First-principles data

r2SCAN meta-GGA gives Ag₂OF (Pbam, #55) a cell volume V (Z = 4) of 224.3 Å³.

MACE-MPA-0 (machine-learned potential) predicts that BaBe₂Sb₂ (I4/mmm, #139) has a cell volume V (Z = 2) of 244.7 Å³.